We ran r²SCAN+rVV10 on the (100) surface of SiTeS [P21/c] (ending in Te over S) and found that its cleavage energy is 14.4 meV Å⁻² and its isotropic part of the surface stress tensor (positive for tension) is -0.1 N/m.